With r2SCAN, we obtain for U7Si2As (Aea2) a cell volume of 846.4 Å³ and a number of formula units Z of 4.
Calculations on C14H14N4O6 (P-1) with rVV10 yield a volume of the conventional unit cell of 334.6 Å³ and a number of atoms in the cell of 38.
With r2SCAN+D4, we obtain for NaSbTe2 (R3m) a volume of the unit cell (hexagonal axes) of 382.0 Å³ and a number of formula units Z of 3.
With r2SCAN, we obtain for Ca2Pd3PtGe4 (P-4m2) a volume of the conventional unit cell of 187.7 Å³ and a number of formula units Z of 1.
Calculations on Pd2Te2I (P-3m1) with r2SCAN+rVV10 yield a volume of the unit cell (5 atoms) of 132.2 Å³ and a volume per atom of 26.43 Å³.
With r2SCAN+rVV10, we obtain for CsCuPaS4 (P2_1/m) a conventional cell volume of 338.5 Å³, a number of formula units Z of 2 and a volume per atom of 24.18 Å³.
With LDA, we obtain for Y2ScGaN4 (C2/m) a cell volume (16 atoms) of 193.3 Å³.
With r2SCAN+rVV10, we obtain for Fe2NCl (Pna2_1) a conventional cell volume (Z = 4) of 245.3 Å³.
Calculations on BeCd3Te4 (P-43m) with HSE06 yield a unit cell volume of 253.0 Å³ and a number of formula units Z of 1.
Calculations on Hf2TiSnS8 (Cm) with PET-MAD-S 1.6+D3(BJ) (machine-learned potential) yield a volume of the conventional unit cell (Z = 2) of 522.5 Å³.
With r2SCAN+rVV10, we obtain for MnWO5 (P-1) a volume of the unit cell (14 atoms) of 144.2 Å³.
Calculations on Cd2Mg4S5Se (R3m) with r2SCAN+D3(BJ) yield a cell volume V (hexagonal axes) of 855.5 Å³, a number of formula units Z of 3 and a volume per atom of 23.76 Å³.
With SevenNet-l3i5 (machine-learned potential), we obtain for InGa2Al3As6 (Cm) a conventional cell volume (Z = 2) of 592.3 Å³.
With r2SCAN, we obtain for Sc16Ge15NbO56 (R-3m) a unit-cell volume (hexagonal axes) of 2685 Å³ and a number of formula units Z of 3.
With PBE, we obtain for B2 ScPt (Pm-3m) a cell volume (Z = 1) of 36.01 Å³.
Calculations on Tl6Te3S (P2_1/c) with r2SCAN yield a unit cell volume of 769.4 Å³, a number of formula units Z of 2 and a volume per atom of 38.47 Å³.